Computed values

With PBEsol, we obtain for tetragonal Ru3ZnSi2 (P4/mmm, no. 123) a volume of the conventional unit cell (Z = 1) of 75.78 Å³.